DFT results

1. tetragonal NbFeRh$_{2}$ in P4/mmm: r2SCAN meta-GGA interband contribution to ε$_{2}$ at 3 eV 30, interband contribution to ε$_{2}$ at 5 eV 9.3
2. Sc2S2Te in R3m: r2SCAN+rVV10 E$_{f}$ -1.9 eV per atom
3. GaGeBi2 in R-3m: r2SCAN+rVV10 D$_{calc}$ 7.66 g cm⁻³, E$_{hull}$ (compound itself excluded from the hull) 100 meV atom⁻¹, cohesive energy 2.95 eV per atom, density of states at the Fermi level 0.21 per eV per atom
4. tetragonal La$_{2}$Ni$_{3}$ZnAs$_{4}$ in P$\bar{4}$m2: r2SCAN meta-GGA average Bader charge of La 1.56 e, average Bader charge of Ni -0.15 e, average Bader charge of Zn 0.37 e, average Bader charge of As -0.76 e
5. antifluorite lithium oxide, oxygen self-interstitial, at the allowed chemical potentials that minimize its formation energy: r2SCAN with HSE06 band edges formation energy with the Fermi level at midgap 2.50 eV
6. orthorhombic titanium(III) oxychloride (TiOCl) in Pmmn, [010] axis strained uniaxially by -1.5%: r2SCAN+D3(BJ) (remark: doubtful: the average over energy may be far from the value at the Fermi level itself, and can even change the other way) D(E) averaged from about 0.2 eV below to about 0.2 eV above E$_{F}$ 0.506 states/eV per atom
7. NaSi in C2/c, at 300 K: r2SCAN meta-GGA third- to second-order force ratio F$_{3}$/F$_{2}$ in percent at classical thermal displacements 23, percentage contribution of four-phonon processes to the scattering of heat-carrying phonons 24, percentage contribution of tunneling to thermal conductivity 46
8. trigonal NaCaLaF$_{6}$ in P3, under biaxial strain of -1% in the (0001) plane: DFT (PBEsol) (remark: without LO-TO splitting) highest phonon wavenumber at q = 0 (without LO–TO splitting) 407 cm-1
9. chalcopyrite copper indium sulfide: LAK calculated energy gap 0.7 eV; vs experiment: band gap 1.55 eV (chalcopyrite, direct)
10. trigonal Rb$_{3}$BiSb$_{2}$O$_{6}$ in P$\bar{3}$m1: r2SCAN shifted to the HSE06 gap calculated optical absorption onset relative to E$_{g}$ 0.02 eV, optical absorption edge at 10 μm⁻¹ (direct transitions only) 3.37 eV, α$_{dir}$(589 nm) 0.00 per μm, theoretical maximum power conversion efficiency of a 0.5 μm thick solar cell from direct absorption 13.2 %
11. rhombohedral Bi$_{3}$InO$_{6}$ in R$\bar{3}$, indium self-interstitial, at the allowed chemical potentials that minimize its formation energy: r2SCAN with HSE06 band edges (remark: further charges may be stable) formation energy at the VBM for charge state +3 -2.67 eV, formation energy at the VBM for charge state +1 1.28 eV
12. tetragonal TaTiIr$_{2}$Rh$_{2}$Zn$_{2}$ in P$\bar{4}$m2, superlattice period 1 + 1: OFR2 (remark: doubtful: the average over energy may be far from the value at the Fermi level itself, and can even change the other way) D(E) averaged from about 0.4 eV below to about 0.4 eV above E$_{F}$ 0.307 states/eV per atom
13. Hg3Zn2S5 in R3m: HSE06 hybrid DFT calculated energy gap 1.0 eV
14. Cs4RuO4, (010) film, about 13 Å thick (on the ordered crystal's own axes), with S for the outermost O: r2SCAN meta-GGA E$_{vac}$ − E$_{F}$ 1.6 eV
15. triclinic Cu$_{2}$CdGeSe$_{2}$Te$_{2}$ in P1, P1-type order, 50% pairs of dissimilar atoms: PET-MAD-S 1.6 (machine-learned potential) shear sound speed (polycrystalline) 1.679 km/s, Debye temperature from elastic constants 189.6 K
16. Hf3Ti2Nb5O15N5 in P21: HSE06 hybrid DFT calculated E$_{g}$^dir 3.67 eV, calculated band gap in the presence of spin-orbit coupling 3.63 eV, D$_{calc}$ 7.24 g cm⁻³, E$_{hull}$ (compound itself excluded from the hull) 71 meV atom⁻¹
17. monoclinic PtSi$_{2}$O$_{4}$ in P2$_{1}$/c, [100] axis strained uniaxially by -3%: DFT-LDA calculated E$_{g}$ (direct) 0.717 eV
18. tetragonal Ti$_{3}$Sb in I4/mcm: r2SCAN meta-GGA (remark: the magnetic order is undecided) net magnetization 0.0 μB/atom
19. orthorhombic KCuZrSe$_{3}$ in Cmcm, samarium atom occupying a copper lattice site, at the allowed chemical potentials that minimize its formation energy: r2SCAN with HSE06 band edges (remark: further charges may be stable) formation energy at the VBM for charge state +2 1.42 eV
20. V2MnSi in Ama2: r2SCAN meta-GGA magnetic polarization J 0.13 T, spin polarization ratio at the Fermi level 19 %
21. Cs3MgInSn3 in Pnma: r2SCAN meta-GGA net magnetization 0.0 μB/atom
22. tetragonal RbIrTaO$_{6}$ in P4$_{1}$22: r2SCAN meta-GGA E$_{f}$ -1.9 eV per atom
23. ScAg$_{4}$/InP(100) Schottky contact: r2SCAN meta-GGA interfacial energy 0.24 J/m2
24. rhombohedral NiPtO$_{3}$ in R$\bar{3}$, absolute temperature 600 K: r2SCAN+U median mean free path of heat-carrying phonons 50 nm, κ-weighted median phonon speed 2.9 km/s, median lifetime of heat-carrying phonons 15 ps